{"compound": "TiIrO4", "space_group": "No. 14", "method": "r2SCAN", "unit cell volume (Z = 12) [Å³]": 756.7}
{"compound": "hexagonal WSi2", "space_group": "P6222", "method": "N12", "conventional cell volume (Z = 3) [Å³]": 120.9}
{"compound": "TiZrO4", "space_group": "No. 166", "method": "PBE", "unit cell volume (hexagonal axes) [Å³]": 186.5, "number of formula units Z": 3, "volume per atom [Å³]": 10.36}
{"compound": "NaCd2GaSe2S2", "space_group": "No. 42", "method": "rev-vdW-DF2", "cell volume V [Å³]": 849.0, "number of atoms in the cell": 32}
{"compound": "HgZnSiSe4", "space_group": "No. 82", "method": "PET-OMAD-S (machine-learned potential)", "cell volume V [Å³]": 337.4, "number of atoms in the cell": 14}
{"compound": "Tb3Au3Sb4", "space_group": "No. 220", "method": "r2SCAN", "volume of the unit cell (Z = 4) [Å³]": 972.0, "volume per atom [Å³]": 24.30}
{"compound": "Cd2STe", "space_group": "No. 186", "method": "PBEsol+D3(BJ)", "cell volume [Å³]": 227.4, "number of atoms in the cell": 8, "volume per atom [Å³]": 28.42}
{"compound": "Na12Li3CuMg4Mo12O48", "space_group": "No. 148", "method": "r2SCAN", "cell volume (hexagonal axes, Z = 3) [Å³]": 3096, "volume per atom [Å³]": 12.90}
{"compound": "Cs2CoF6", "space_group": "No. 225", "method": "r2SCAN+U", "cell volume V (Z = 4) [Å³]": 706.3}
{"compound": "LiTlHPO3", "space_group": "No. 143", "method": "r2SCAN+rVV10", "conventional cell volume [Å³]": 105.7, "number of atoms in the cell": 7, "volume per atom [Å³]": 15.10}
{"compound": "In2Ni3Sn2", "space_group": "No. 12", "method": "PET-OMat-S (machine-learned potential)", "remark": "doubtful: it relaxed to a cell whose proportions differ from the given one's by over 8%", "volume of the unit cell (14 atoms) [Å³]": 259.5}
{"compound": "In3Al3P4As2", "space_group": "No. 156", "method": "PBEsol", "unit cell volume (12 atoms) [Å³]": 284.0}